Calculated properties

At the r2SCAN level, CuAlTeS (space group I2₁2₁2₁) shows a vibrational free energy (50 K) of 36 meV/atom, a vibrational free energy (100 K) of 32 meV/atom, a vibrational free energy (200 K) of 13 meV/atom, a vibrational free energy (298 K) of -16 meV/atom, a vibrational free energy (600 K) of -147 meV/atom and a vibrational free energy (1000 K) of -380 meV/atom.
According to r2SCAN, CuZnRhF₆ (space group P4₂nm) has a vibrational free energy (50 K) of 47 meV/atom, a vibrational free energy (100 K) of 44 meV/atom, a vibrational free energy (200 K) of 31 meV/atom, a vibrational free energy (298 K) of 9 meV/atom, a vibrational free energy (600 K) of -100 meV/atom and a vibrational free energy (1000 K) of -301 meV/atom.
According to r2SCAN, BaCO₃ (space group R3m) has a vibrational free energy (50 K) of 93 meV/atom, a vibrational free energy (100 K) of 91 meV/atom, a vibrational free energy (200 K) of 78 meV/atom, a vibrational free energy (298 K) of 58 meV/atom, a vibrational free energy (600 K) of -34 meV/atom and a vibrational free energy (1000 K) of -206 meV/atom.
At the r2SCAN level, Mg2Rh3O8 (space group C2/m) shows a vibrational free energy (50 K) of 71 meV/atom, a vibrational free energy (100 K) of 70 meV/atom, a vibrational free energy (200 K) of 63 meV/atom, a vibrational free energy (298 K) of 49 meV/atom, a vibrational free energy (600 K) of -28 meV/atom and a vibrational free energy (1000 K) of -185 meV/atom.
At the r2SCAN level, Mg₂TiO₄ (space group P4₁22) shows a vibrational free energy (50 K) of 75 meV/atom, a vibrational free energy (100 K) of 74 meV/atom, a vibrational free energy (200 K) of 69 meV/atom, a vibrational free energy (298 K) of 57 meV/atom, a vibrational free energy (600 K) of -13 meV/atom and a vibrational free energy (1000 K) of -161 meV/atom.
At the r2SCAN level, Ti₅AlSb₂ (space group I4/mcm) shows a vibrational free energy (50 K) of 38 meV/atom, a vibrational free energy (100 K) of 36 meV/atom, a vibrational free energy (200 K) of 21 meV/atom, a vibrational free energy (298 K) of -4 meV/atom, a vibrational free energy (600 K) of -122 meV/atom and a vibrational free energy (1000 K) of -337 meV/atom.
According to r2SCAN, AgPtTeO₆ (space group C2/c) has a vibrational free energy (50 K) of 69 meV/atom, a vibrational free energy (100 K) of 67 meV/atom, a vibrational free energy (200 K) of 57 meV/atom, a vibrational free energy (298 K) of 41 meV/atom, a vibrational free energy (600 K) of -45 meV/atom and a vibrational free energy (1000 K) of -214 meV/atom.
At the r2SCAN level, Li₄RuH₆ (space group R3̄c) shows a vibrational free energy (50 K) of 129 meV/atom, a vibrational free energy (100 K) of 129 meV/atom, a vibrational free energy (200 K) of 123 meV/atom, a vibrational free energy (298 K) of 113 meV/atom, a vibrational free energy (600 K) of 56 meV/atom and a vibrational free energy (1000 K) of -65 meV/atom.
At the r2SCAN level, NaYSiO₄ (space group Pnma) shows a vibrational free energy (50 K) of 76 meV/atom, a vibrational free energy (100 K) of 75 meV/atom, a vibrational free energy (200 K) of 67 meV/atom, a vibrational free energy (298 K) of 52 meV/atom, a vibrational free energy (600 K) of -28 meV/atom and a vibrational free energy (1000 K) of -188 meV/atom.
According to r2SCAN, LaAlIrO₆ (space group P3̄1c) has a vibrational free energy (50 K) of 71 meV/atom, a vibrational free energy (100 K) of 69 meV/atom, a vibrational free energy (200 K) of 60 meV/atom, a vibrational free energy (298 K) of 44 meV/atom, a vibrational free energy (600 K) of -40 meV/atom and a vibrational free energy (1000 K) of -206 meV/atom.
According to r²SCAN+U, Sr2Ni(SeO3)3 (space group P-1) has a vibrational free energy (50 K) of 62 meV/atom, a vibrational free energy (100 K) of 59 meV/atom, a vibrational free energy (200 K) of 47 meV/atom, a vibrational free energy (298 K) of 26 meV/atom, a vibrational free energy (600 K) of -74 meV/atom and a vibrational free energy (1000 K) of -263 meV/atom.
At the r²SCAN+rVV10 level, Al4Sb3As (space group P-43m) shows a vibrational free energy (50 K) of 38 meV/atom, a vibrational free energy (100 K) of 34 meV/atom, a vibrational free energy (200 K) of 17 meV/atom, a vibrational free energy (298 K) of -10 meV/atom, a vibrational free energy (600 K) of -136 meV/atom and a vibrational free energy (1000 K) of -360 meV/atom.